Simulation summary

With HSE, we obtain for orthorhombic Y₅SbSe₄ in Immm a calculated band gap with spin-orbit coupling of 0.00 eV.
With HSE, we obtain for hexagonal ZnHf₄N₂S in P6̄m2 a calculated band gap with spin-orbit coupling of 0.00 eV.
Calculations on YPt2O4 in I41/a with HSE yield a calculated band gap with spin-orbit coupling of 0.00 eV.
With HSE, we obtain for PbBi6O12 in P-1 a calculated band gap with spin-orbit coupling of 1.73 eV.
With r²SCAN, we obtain for monoclinic La₈Ga₂Sn in C2/m a calculated band gap with spin-orbit coupling of 0.00 eV.
Calculations on the random-alloy phase of InAs₀.₇₅₆Sb₀.₂₄₄ in F4̄3m with HSE yield a calculated band gap with spin-orbit coupling of 0.16 eV and a calculated gap bowing of 0.63 eV.
With r²SCAN, we obtain for cubic Ir₂ZnAl in Fm3̄m a calculated band gap with spin-orbit coupling of 0.00 eV.
With r2SCAN+rVV10, we obtain for rhombohedral PdCr₃Te₈ in R3̄m a calculated band gap with spin-orbit coupling of 0.00 eV.
Calculations on rhombohedral In₃P in R3̄m with HSE yield a calculated band gap with spin-orbit coupling of 0.00 eV.
Calculations on orthorhombic La₅PtAg₂ in Pbam with r²SCAN yield a calculated band gap with spin-orbit coupling of 0.00 eV.
With r²SCAN, we obtain for orthorhombic PtSi₂ in Pnnm a calculated band gap with spin-orbit coupling of 0.00 eV.
Calculations on orthorhombic Ba₃Sb₂F in Cmcm with HSE yield a calculated band gap with spin-orbit coupling of 0.00 eV.
With r²SCAN, we obtain for tetragonal LaGdIr₂P₂O₂ in P4mm a calculated band gap with spin-orbit coupling of 0.00 eV.
Calculations on monoclinic Ca₃Au₈Ga₃ in C2/m with r²SCAN yield a calculated band gap with spin-orbit coupling of 0.00 eV.
Calculations on tetragonal CaMg₃₀ZnO₃₂ in P4/mmm with HSE yield a calculated band gap with spin-orbit coupling of 6.02 eV.
With HSE, we obtain for the random-alloy phase of V₁.₇₅Nb₀.₂₅O₅ in C2/c a calculated band gap with spin-orbit coupling of 2.83 eV, a calculated least direct gap of 3.06 eV and a calculated gap bowing of -0.09 eV.
Calculations on hexagonal Rb₂HgCdSb₂ in P6̄m2 with HSE yield a calculated band gap with spin-orbit coupling of 0.30 eV.
With HSE, we obtain for Hg2Tl2Se in R-3m a calculated band gap with spin-orbit coupling of 0.00 eV.